According to r2SCAN+rVV10, tetragonal Mo₂N(001)/cubic SrS(100), coincidence cell 2 (remark: this method failed a lab check: work of separation) has an ideal work of separation (W_sep) of 0.931 J/m2. At the DFT-r2SCAN level, Mg3 Ni1 Y10 (space group #194) shows a cell volume per atom of 29.4 A^3/atom. According to DFT-r2SCAN, Ag1 O3 Ta1 (space group #161) has a lattice vibrational free energy at 50 K of 53 meV per atom, a lattice vibrational free energy at 100 K of 50 meV per atom, a lattice vibrational free energy at 200 K of 35 meV per atom, a lattice vibrational free energy at 298 K of 12 meV per atom, a lattice vibrational free energy at 600 K of -98 meV per atom and a lattice vibrational free energy at 1000 K of -301 meV per atom. According to DFT-r2SCAN, a Hf6 N5(001) slab (space group #12) (top layer half a plane of N, then 3 Hf) has an electron work function of 4.71 eV. According to DFT-r2SCAN, NbSn on amorphous ZrO2 (remark: a learned potential made the glass) has an electrode work function (WF) after interface cleavage of 4.275 eV and an unrelaxed interfacial separation energy per unit area of 0.696 J/m2. According to DFT-r2SCAN, ordered Mg₀.₅Zn₀.₅Se₀.₅Te₀.₅ (space group #160) (+1.6% biaxial strain in (0001), no Poisson relaxation) has a mean distance to the closest neighbouring atom of 2.562 Å, a d_min(Mg–first shell) of 2.617 Å and a longest Mg bond length in the first coordination shell of 2.833 Å. According to r2SCAN+U, Ce1 Cr1 O6 Sb1 (space group #163) has a highest spin moment in any atom-centred sphere of 2.40 μ_B. At the B1WC level, ordered CaSe₀.₅Te₀.₅ (space group #123) shows a calculated smallest valence-to-conduction band gap at the same k-point of 2.635 eV. According to r2SCAN+rVV10, AlGa3Sn4S4 (space group Pm) (remark: doubtful: the cell's symmetry or starting geometry may have kept it from a lower structure) has a cell volume per atom of 24.1 A^3/atom. According to DFT-r2SCAN, Cu2BeSiS4 (space group I-42m) has a m*_DOS (electrons) of 0.92 m₀, an effective conduction band density of states (300 K) of 2.2e+19 cm⁻³, an energy separation between the two lowest conduction bands of 0.07 eV, a mh of 0.90 m₀, a density-of-states mass md* for holes of 1.8 m₀ and a valence band effective density of states Nv at 300 K of 5.9e+19 cm⁻³. According to r2SCAN shifted to the HSE06 gap, Ca1 O6 Ti2 Zn1 (space group #15) has a principal refractive index at 589 nm (axis inclined 24° to c) of 1.93, a refractive index for 589 nm light polarised at an angle of 49° to the a-axis of 1.97 and a refractive index at 589 nm for light polarized along b of 1.98. At the r2SCAN+rVV10 level, a Ba1 S4 Sn2(101) slab (space group #62) (top layer half a plane of Sn, then 2 S) shows a calculated band gap at the surface of 1.52 eV. At the DFT-r2SCAN level, As3 Sc1 Y2 (space group #164) shows a zz component of the Y electric-field-gradient tensor in its principal axis system of 0.06 ×10²¹ V/m², a ηQ(Y) of 0.00 and a zz component of the Sc electric-field-gradient tensor in its principal axis system of 0.03 ×10²¹ V/m². According to r2SCAN+rVV10, Pt1 S1 Se1 (space group #156) (T = 600 K) has a phonon thermal conductivity along the a axis of 38 W m⁻¹ K⁻¹, a lattice thermal conductivity κl in the b direction of 38 W m⁻¹ K⁻¹ and a c-axis phonon thermal conductivity kph of 1.9 W m⁻¹ K⁻¹. According to r2SCAN+rVV10, Rb2 S7 Sb4 (space group #14) has a C44 of 17.6 GPa, a C55 of 12.1 GPa, a C66 of 10.6 GPa, a C15 of 1.1 GPa, a C25 of 2.5 GPa and a C35 of 0.2 GPa. According to DFT-r2SCAN, Al4 Ca1 Pd2 Sc1 (space group #38) has a DOS at EF of 0.50 per eV per atom. According to DFT-PBEsol, ordered Cs₀.₂Rb₀.₈I (space group #71) has a Debye temperature (elastic) of 105.8 K. At the DFT-r2SCAN level, a Ba1 Cr10 S16(010) slab (space group #2) (top layer 2 S, then 2 Cr and, on the other side, top layer 2 S, then BaCr₂) shows a γ_avg of 0.91 J/m2, a filled surface-state position with respect to the VB maximum of 0.67 eV and a mean surface stress (fxx + fyy)/2 (tension positive) of 0.5 N/m. At the DFT-HSE06 level, LaIrPdAs2 (space group P4/nmm) shows a calculated band gap of 0.00 eV. According to DFT-HSE06, As4 Ge5 Ni1 (space group #82) has a calculated band gap of 0.00 eV. According to DFT-r2SCAN, B2 Pd2 Rh3 (space group #12) has a zz component of the Pd electric-field-gradient tensor in its principal axis system of 1.89 ×10²¹ V/m², a ηQ(Pd) of 0.70, an absolute value of eQV_zz/h at the palladium nucleus of 30.1 MHz, a highest nuclear quadrupole resonance frequency of palladium of 8.37 MHz, a zz component of the B electric-field-gradient tensor in its principal axis system of 0.49 ×10²¹ V/m² and a ηQ(B) of 0.61. At the PBEsol+DMFT level, Co8 Ta1 Y3 (space group #160) shows a maximum dynamically screened moment of a d shell in the paramagnetic state of 0.319 μ_B, a largest instantaneous d-shell moment m_inst of 1.492 μ_B and a quasiparticle mass enhancement of 1.504. At the r2SCAN with HSE06 band edges level, a fluorine monovacancy in Ca1 F6 Sn1 (space group #148) shows a PL FWHM (300 K, hole capture, initial charge 0) of 0.92 eV. At the DFT-r2SCAN level, Hf2 N2 S1 (space group #164) shows a lattice parameter a of 3.569 Å, a lattice parameter c of 6.400 Å, a D_calc of 9.809 g/cm3, a mean distance to the closest neighbouring atom of 2.247 Å, a d_min(S–first shell) of 2.803 Å and a longest S bond length in the first coordination shell of 3.119 Å.